Computed values

crystal, symmetry, functional, result
TiTaO4, I41md, r²SCAN+U, electron mass (in the ab plane) 1.2 m_e; electron mass (along c) 2.0 m_e
Li4CuO3, Cc, r²SCAN, electron mass (along b) 36 m_e; electron mass (at 6° from [101]) 37 m_e
Ca4Zn3FeSi8O24, P1, r²SCAN+U, electron mass (at 21° from [1−11]) 0.42 m_e; electron mass (at 20° from [111]) 0.43 m_e; electron mass (at 28° from a) 0.45 m_e
LiSr2LaTe4, P2/m, r²SCAN+rVV10, electron mass (along b) 0.30 m_e; electron mass (along [101]) 0.31 m_e; electron mass (along [10−1]) 3.8 m_e
K3La2NdO6, C2/m, r²SCAN, electron mass (normal to the ab plane) 0.69 m_e; electron mass (along b) 0.87 m_e; electron mass (along a) 0.87 m_e
RbFeTe2, C2/c, r²SCAN+rVV10, electron mass (at 3° from a) 2.1 m_e; electron mass (along b) 2.9 m_e; electron mass (at 3° from the normal to the ab plane) 3.6 m_e
Rb4AgI2Br, P2/m, r²SCAN+rVV10, electron mass (along b) 0.36 m_e; electron mass (at 16° from a) 1.1 m_e; electron mass (at 16° from the normal to the ab plane) 3.4 m_e
CuU3O10, P-1, r²SCAN, electron mass (along c) 3.2 m_e
C4H8ClN, P21/c, r²SCAN+rVV10, electron mass (at 7° from a) 1.3 m_e; electron mass (at 7° from the normal to the ab plane) 3.8 m_e; electron mass (along b) 3.9 m_e
Cu2HfS3, C2/m, r²SCAN, electron mass (along b) 0.41 m_e; electron mass (at 18° from the normal to the bc plane) 1.1 m_e; electron mass (at 18° from c) 2.5 m_e
Cs3K2P4, C2/m, r²SCAN+rVV10, electron mass (at 2° from c) 0.41 m_e; electron mass (along b) 2.8 m_e; electron mass (at 2° from the normal to the bc plane) 3.3 m_e
Rb3Ca2Br7, I4/mmm, r²SCAN+rVV10, electron mass (in the ab plane) 0.39 m_e; electron mass (along c) 0.41 m_e
BaMnSiSe4, P21/m, r²SCAN+rVV10, electron mass (at 7° from [101]) 0.69 m_e; electron mass (along b) 0.86 m_e; electron mass (at 12° from [10−1]) 3.1 m_e
MoSe2Cl12, Fdd2, r²SCAN+U+rVV10, electron mass (along c) 15 m_e; electron mass (along a) 16 m_e; electron mass (along b) 46 m_e
MnGa2SeS3, P1, r²SCAN, electron mass (at 5° from b) 1.3 m_e; electron mass (at 24° from [011]) 3.0 m_e; electron mass (at 10° from the normal to the bc plane) 6.4 m_e
Ca3VN3, Cmcm, r²SCAN, electron mass (along c) 0.80 m_e; electron mass (along a) 1.3 m_e; electron mass (along b) 1.4 m_e